tetragonal GdOF in P4/nmm, No. 129 by r2SCAN meta-GGA => lowest ω$_{opt}$(Γ) (< 0 if imaginary) 91.61 cm^-1
KFe2Mo2O10H3 in C2/m by r²SCAN+U => average spin moment m$_s$ per Fe site including the moments it induces 4 μB
Si4Ge3Sn in Cmm2, neutral Ge vacancy (next to 1 Ge, 2 Si and 1 Sn), 32-atom cell by r2SCAN meta-GGA => average outward movement of the atoms coordinating the defect site -0.381 Å, largest displacement of a host atom 1.228 Å
tetragonal Ca$_2$PtZn$_3$Ga$_4$ intermetallic in P$\bar{4}$m2, No. 115 by r2SCAN meta-GGA => D(E$_F$) with spin-orbit interaction 0.39 per eV per atom
orthorhombic Ca$_2$MgBi$_2$ intermetallic in Cmc2$_1$, No. 36 by r²SCAN and r²SCAN+rVV10 => high-frequency dielectric constant 11.1, vibrational part of the static dielectric constant 8.17, real part of the refractive index 3.33, birefringence δ 0.047, normal-incidence reflectance below the band gap 0.289, electronic polarizability α$_e$ 28.5 Å³ per formula unit
tetragonal Ti$_2$CrAu intermetallic in P4/mmm, No. 123 by r2SCAN meta-GGA => average partial charge on titanium by Bader partitioning 1.14 e, average partial charge on chromium by Bader partitioning -0.85 e, average partial charge on gold by Bader partitioning -1.44 e
orthorhombic tantalum sulfide (Ta$_3$S$_2$) in Aem2, No. 39 by r2SCAN meta-GGA => G 76 GPa, Young's modulus (Y) 191 GPa
tungsten molybdenum sulfide (WMo$_2$S$_6$), two-dimensional (2D) nanosheet by HSE06 hybrid DFT => EA 4.17 eV
In$_{0.75}$Ga$_{6.25}$Te$_{10}$ in R32, No. 155, statistically disordered mixed crystal by HSE06 hybrid DFT => computed band gap with SOC 1.52 eV, computed minimum direct band gap 1.62 eV, computed bowing parameter b of the energy gap 0.11 eV
LaAu2Sn in Fm-3m by r2SCAN meta-GGA => La 5d PDOS per atom integrated over occupied states 2.3, DOS-weighted average of E − E$_F$ over occupied La 5d states -3.11 eV, La 4f PDOS per atom integrated over occupied states 0.2, DOS-weighted average of E − E$_F$ over occupied La 4f states -2.51 eV, Au 5d PDOS per atom integrated over occupied states 9.6, DOS-weighted average of E − E$_F$ over occupied Au 5d states -4.62 eV
Hf4ZnC2Sb in P-6m2, neutral Hf vacancy (site 2 of 2), 32-atom cell by DFT (PBEsol) => density of electronic states g(E) within roughly 0.4 eV on either side of the Fermi level 0.465 states/eV per atom
rhombohedral Y$_2$CS in R$\bar{3}$m, No. 166, absolute temperature 600 K by r2SCAN meta-GGA => cutoff frequency for 50% of the phonon heat transport 95 cm^-1, cutoff frequency for 90% of the phonon heat transport 224 cm^-1